{"formula": "Rb2Ag7", "sg": "P-3m1", "xc": "DFT-r2SCAN", "net magnetic moment [μB per formula unit]": 0.00}
{"formula": "tetragonal Ag₃Mn", "sg": "I4/mmm, no. 139", "xc": "PBEsol+SOC", "remark": "not the ground state", "total magnetic moment [μB/formula unit]": 4.29}
{"formula": "LuAuO2", "sg": "R-3m", "xc": "r²SCANh", "magnetic moment per formula unit [μB]": 0.00}
{"formula": "monoclinic As₂Ca₂InLiTe", "sg": "C2/m, no. 12", "xc": "r²SCAN+rVV10", "total magnetic moment per formula unit [μB]": 0.00}
{"formula": "monoclinic HfMoP₂Ru₂", "sg": "P2₁/m, no. 11", "xc": "DFT-PBEsol", "magnetic moment per formula unit [μB]": 0.00}
{"formula": "monoclinic CdS₄Zn", "sg": "P2₁/c, no. 14", "xc": "DFT-r2SCAN", "magnetic moment [μB/formula unit]": 0.00}
{"formula": "Fe3PtPd4", "sg": "Pmmm", "xc": "SCAN", "remark": "another spin order may be lower", "net moment per formula unit [μB]": 11.13}
{"formula": "KCoVO4", "sg": "R-3", "xc": "r²SCAN+U+rVV10", "magnetic moment [μB per formula unit]": 0.00}
{"formula": "monoclinic NiO₆V₂", "sg": "C2/c, no. 15", "xc": "mBEEF", "total spin moment [μB/formula unit]": 2.00}
{"formula": "NiGaAl", "sg": "F-43m", "xc": "DFT-r2SCAN", "net moment [μB/formula unit]": 0.00}
{"formula": "L12 CoNi3", "sg": "Pm-3m", "xc": "DFT (LDA)", "total magnetic moment [μB per formula unit]": 3.52}
{"formula": "MoNi3P5", "sg": "Pmn21", "xc": "r²SCAN+rVV10", "total magnetic moment [μB/formula unit]": 0.00}
{"formula": "KBaScGe2O7", "sg": "P-1", "xc": "DFT-r2SCAN", "net magnetic moment [μB per formula unit]": 0.00}
{"formula": "hexagonal CdO₄S", "sg": "P6₂22, no. 180", "xc": "DFT-r2SCAN", "total spin moment per formula unit [μB]": 0.00}
{"formula": "Zn2TiMoN4", "sg": "R-3m", "xc": "DFT-r2SCAN", "net moment [μB/formula unit]": 0.00}
{"formula": "Fe3CoPt4", "sg": "P4/mmm", "xc": "DFT-PBEsol", "remark": "another spin order may be lower", "net moment per formula unit [μB]": 11.84}